DFT results

When HfFeAs in Pnma, no. 62 is calculated with r²SCAN, the V_zz at the Hf nucleus is -5.85 ×10²¹ V/m², the asymmetry parameter of the electric field gradient at Hf is 0.36, the Hf NQCC (absolute value) is 476 MHz, the highest Hf NQR frequency is 101 MHz, the V_zz at the Fe nucleus is -1.25 ×10²¹ V/m² and the asymmetry parameter of the electric field gradient at Fe is 0.80. We ran r²SCAN+rVV10 on PaCl₄F in I4/m, no. 87 and found that its V_zz at the F nucleus is 6.34 ×10²¹ V/m² and its asymmetry parameter of the electric field gradient at F is 0.00. We ran r²SCAN on Mg₈AuAl₂ in Immm, no. 71 and found that its V_zz at the Al nucleus is -0.51 ×10²¹ V/m², its asymmetry parameter of the electric field gradient at Al is 0.87, its Al NQCC (absolute value) is 1.80 MHz and its highest Al NQR frequency is 0.487 MHz. We ran r²SCAN on Ca₂AgZn₂ in C2/c, no. 15 and found that its V_zz at the Ca nucleus is 1.12 ×10²¹ V/m², its asymmetry parameter of the electric field gradient at Ca is 0.31, its Ca NQCC (absolute value) is 1.10 MHz, its highest Ca NQR frequency is 0.234 MHz, its V_zz at the Ag nucleus is -2.76 ×10²¹ V/m² and its asymmetry parameter of the electric field gradient at Ag is 0.72. We ran r²SCAN on LaCeGe4 in I-4m2 and found that its V_zz at the La nucleus is 3.40 ×10²¹ V/m², its asymmetry parameter of the electric field gradient at La is 0.04, its La NQCC (absolute value) is 16.9 MHz and its highest La NQR frequency is 3.62 MHz. When TlSrIn₂Br₅ in Cmc2₁, no. 36 is calculated with r²SCAN+rVV10, the V_zz at the Tl nucleus is -9.55 ×10²¹ V/m², the asymmetry parameter of the electric field gradient at Tl is 0.77, the V_zz at the Sr nucleus is -1.03 ×10²¹ V/m², the asymmetry parameter of the electric field gradient at Sr is 1, the Sr NQCC (absolute value) is 7.60 MHz and the highest Sr NQR frequency is 1.16 MHz. When Ca₆ZnGa₃ in P2₁/m, no. 11 is calculated with r²SCAN, the V_zz at the Zn nucleus is 3.15 ×10²¹ V/m², the asymmetry parameter of the electric field gradient at Zn is 0.42, the Zn NQCC (absolute value) is 9.29 MHz and the highest Zn NQR frequency is 2.70 MHz. We ran r²SCAN on NaLa₄AuO₈ in Cmmm, no. 65 and found that its V_zz at the Na nucleus is 4.05 ×10²¹ V/m², its asymmetry parameter of the electric field gradient at Na is 0.01, its Na NQCC (absolute value) is 10.2 MHz and its highest Na NQR frequency is 5.10 MHz. When BaSrCa₂Se₄ in P2/m, no. 10 is calculated with r²SCAN+rVV10, the V_zz at the Ba nucleus is -2.60 ×10²¹ V/m², the asymmetry parameter of the electric field gradient at Ba is 0.60, the Ba NQCC (absolute value) is 14.8 MHz, the highest Ba NQR frequency is 7.84 MHz, the V_zz at the Sr nucleus is -1.33 ×10²¹ V/m² and the asymmetry parameter of the electric field gradient at Sr is 0.41. We ran r²SCAN+rVV10 on TlSrYCl₆ in P3̄1c, no. 163 and found that its V_zz at the Tl nucleus is 2.49 ×10²¹ V/m², its asymmetry parameter of the electric field gradient at Tl is 0.00, its V_zz at the Sr nucleus is 2.41 ×10²¹ V/m², its asymmetry parameter of the electric field gradient at Sr is 0.00, its Sr NQCC (absolute value) is 17.8 MHz and its highest Sr NQR frequency is 2.97 MHz. We ran r²SCAN on LiGd₂IrO₆ in P2₁/c, no. 14 and found that its V_zz at the Li nucleus is 0.10 ×10²¹ V/m², its asymmetry parameter of the electric field gradient at Li is 0.83, its Li NQCC (absolute value) is 0.096 MHz, its highest Li NQR frequency is 0.053 MHz, its V_zz at the Gd nucleus is -14.1 ×10²¹ V/m² and its asymmetry parameter of the electric field gradient at Gd is 0.42. When Ba2USbSe6 in P21/c is calculated with r²SCAN+rVV10, the V_zz at the Ba nucleus is -4.04 ×10²¹ V/m², the asymmetry parameter of the electric field gradient at Ba is 0.38, the Ba NQCC (absolute value) is 23.1 MHz, the highest Ba NQR frequency is 11.8 MHz, the V_zz at the Sb nucleus is 1.80 ×10²¹ V/m² and the asymmetry parameter of the electric field gradient at Sb is 0.83.